Calculated properties

When tetragonal Ba2ZnGe2OS6 (P-421m) is calculated with r²SCAN shifted to the HSE06 gap, the n(E ⊥ c) at 589 nm is 2.15 and the real part of the refractive index for E ∥ c at 589 nm is 2.24.
We ran r²SCAN+rVV10 shifted to the HSE06 gap on tetragonal Ba2Zr6PCl17 (I4/m) and found that its n(E ⊥ c) at 589 nm is 2.53 and its real part of the refractive index for E ∥ c at 589 nm is 2.56.
When orthorhombic Gd2TeSe2 (Immm) is calculated with r²SCAN+rVV10 shifted to the HSE06 gap, the refractive index along the a axis at 589 nm is 3.13, the RI at 589 nm (along b) is 2.80 and the real part of the refractive index for E ∥ c at 589 nm is 2.98.
When Zn2(BO3)Br (R-3c) is calculated with r²SCAN shifted to the HSE06 gap, the n(E ⊥ c) at 589 nm is 1.61 and the real part of the refractive index for E ∥ c at 589 nm is 1.72.
When tetragonal Rb2PoI6 (I4/m) is calculated with r²SCAN+rVV10 shifted to the HSE06 gap, the n(E ⊥ c) at 589 nm is 2.80 and the real part of the refractive index for E ∥ c at 589 nm is 2.67.
When rhombohedral Ba4Mn3ThO12 (R-3m) is calculated with r²SCAN+U shifted to the HSE06 gap, the n(E ⊥ c) at 589 nm is 2.20 and the real part of the refractive index for E ∥ c at 589 nm is 2.31.
When SrTcF6 (R-3) is calculated with r²SCAN shifted to the HSE06 gap, the n(E ⊥ c) at 589 nm is 1.62 and the real part of the refractive index for E ∥ c at 589 nm is 1.68.
We ran r²SCAN+U shifted to the HSE06 gap on orthorhombic Sr4CoTaO8 (Cmmm) and found that its refractive index along the a axis at 589 nm is 2.05, its RI at 589 nm (along b) is 2.09 and its real part of the refractive index for E ∥ c at 589 nm is 2.05.
When monoclinic Cs2Y2PuS6 (C2/m) is calculated with r²SCAN+rVV10 shifted to the HSE06 gap, the refractive index at 589 nm approximately along c* is 2.09, the 589 nm refractive index along an indicatrix axis inclined at 30° to a is 2.30 and the principal refractive index at 589 nm (30° from b) is 2.35.
When monoclinic Ca2ScTaO6 (P21/c) is calculated with r²SCAN shifted to the HSE06 gap, the n (λ = 589 nm, E at 53° to c) is 2.03, the RI at 589 nm (along b) is 2.05 and the 589 nm refractive index along an indicatrix axis inclined at 18° to a is 2.05.
When rhombohedral Sc2Zr5O13 (R3) is calculated with r²SCAN shifted to the HSE06 gap, the n(E ⊥ c) at 589 nm is 2.16 and the real part of the refractive index for E ∥ c at 589 nm is 2.15.
When trigonal RbNaPH (P3m1) is calculated with r²SCAN+rVV10 shifted to the HSE06 gap, the n(E ⊥ c) at 589 nm is 2.48 and the real part of the refractive index for E ∥ c at 589 nm is 2.17.
We ran r²SCAN+rVV10 shifted to the HSE06 gap on monoclinic benzenesulfonamide (C6H7NO2S) (Pc) and found that its n (λ = 589 nm, E at 18° to c) is 1.70, its RI at 589 nm (along b) is 1.78 and its 589 nm refractive index along an indicatrix axis inclined at 36° to a is 1.91.
When Ba3Sn2As4 (C2/c) is calculated with r²SCAN+rVV10 shifted to the HSE06 gap, the RI at 589 nm (along b) is 3.74, the n (λ = 589 nm, E at 6° to c) is 3.82 and the RI at 589 nm (almost normal to the bc plane) is 3.93.
When orthorhombic BaCe2CoN4 (Cmcm) is calculated with r²SCAN shifted to the HSE06 gap, the refractive index along the a axis at 589 nm is 3.87, the RI at 589 nm (along b) is 3.42 and the real part of the refractive index for E ∥ c at 589 nm is 4.17.
When triclinic C16H26N2O7 (P1) is calculated with r²SCAN+rVV10 shifted to the HSE06 gap, the principal refractive index at 589 nm (30° from b) is 1.56, the 589 nm refractive index along an indicatrix axis inclined at 55° to a is 1.68 and the 589 nm refractive index along an indicatrix axis inclined at 41° to a is 1.69.
We ran r²SCAN+rVV10 shifted to the HSE06 gap on rhombohedral Ba3LuCrS6 (R-3c) and found that its n(E ⊥ c) at 589 nm is 2.49 and its real part of the refractive index for E ∥ c at 589 nm is 2.67.
When sarcopside-type nickel phosphate is calculated with r²SCAN+U shifted to the HSE06 gap, the 589 nm refractive index along an indicatrix axis inclined at 37° to a is 1.74, the n (λ = 589 nm, E at 36° to c) is 1.79 and the RI at 589 nm (along b) is 1.81.
When β-UO2(SO4) (P21/c) is calculated with r²SCAN shifted to the HSE06 gap + spin-orbit coupling, the refractive index along the a axis at 589 nm is 1.77, the refractive index at 589 nm normal to the ab plane is 1.79 and the RI at 589 nm (along b) is 1.82.
When tetragonal Sr4BiTe2Br (I4/mmm) is calculated with r²SCAN+rVV10 shifted to the HSE06 gap, the n(E ⊥ c) at 589 nm is 2.87 and the real part of the refractive index for E ∥ c at 589 nm is 2.81.
We ran r²SCAN shifted to the HSE06 gap on orthorhombic Tm2CrS4 (Pca21) and found that its refractive index along the a axis at 589 nm is 3.41, its RI at 589 nm (along b) is 1.80 and its real part of the refractive index for E ∥ c at 589 nm is 2.67.
We ran r²SCAN shifted to the HSE06 gap on monoclinic manganese disulfide (MnS2) (P21/c) and found that its RI at 589 nm (along b) is 4.55, its n (λ = 589 nm, E at 51° to c) is 4.85 and its 589 nm refractive index along an indicatrix axis inclined at 30° to a is 5.69. Experimentally, MnS2 (hauerite, Pa-3) has a refractive index of 2.69 (at 671 nm).
When rhombohedral CdHf(BO3)2 (R-3) is calculated with r²SCAN shifted to the HSE06 gap, the n(E ⊥ c) at 589 nm is 1.88 and the real part of the refractive index for E ∥ c at 589 nm is 1.80.
We ran r²SCAN shifted to the HSE06 gap on tetragonal Rb2AgCdF6 (I4/mmm) and found that its n(E ⊥ c) at 589 nm is 1.90 and its real part of the refractive index for E ∥ c at 589 nm is 1.64.
When trigonal CdInAlCl6 (P312) is calculated with r²SCAN+rVV10 shifted to the HSE06 gap, the n(E ⊥ c) at 589 nm is 1.90 and the real part of the refractive index for E ∥ c at 589 nm is 1.91.
We ran r²SCAN+U shifted to the HSE06 gap on h-ytterbium manganite and found that its n(E ⊥ c) at 589 nm is 2.18 and its real part of the refractive index for E ∥ c at 589 nm is 2.27.
We ran r²SCAN shifted to the HSE06 gap on monoclinic Na4MgGe2S6 (C2) and found that its 589 nm refractive index along an indicatrix axis inclined at 35° to a is 2.18, its n (λ = 589 nm, E at 18° to c) is 2.22 and its RI at 589 nm (along b) is 2.26.
We ran r²SCAN+U shifted to the HSE06 gap on rhombohedral MgNiO2 (R-3m) and found that its n(E ⊥ c) at 589 nm is 1.92 and its real part of the refractive index for E ∥ c at 589 nm is 1.93.
When orthorhombic molybdenum trioxide is calculated with r²SCAN+rVV10 shifted to the HSE06 gap, the refractive index along the a axis at 589 nm is 2.40, the RI at 589 nm (along b) is 2.36 and the real part of the refractive index for E ∥ c at 589 nm is 2.47. Measurements on MoO3 (Pnma) find a refractive index of 2.3.
We ran r²SCAN+rVV10 shifted to the HSE06 gap on tetragonal Zn3BeTe4 (I-42m) and found that its n(E ⊥ c) at 589 nm is 2.93 and its real part of the refractive index for E ∥ c at 589 nm is 2.92.
We ran r²SCAN+rVV10 shifted to the HSE06 gap on rhombohedral AgSbSeS (R3m) and found that its n(E ⊥ c) at 589 nm is 5.29 and its real part of the refractive index for E ∥ c at 589 nm is 3.52.
When Na2Y(CO3)2(OH) (C2/c) is calculated with r²SCAN+rVV10 shifted to the HSE06 gap, the n (λ = 589 nm, E at 28° to c) is 1.58, the RI at 589 nm (along b) is 1.62 and the 589 nm refractive index along an indicatrix axis inclined at 34° to a is 1.65.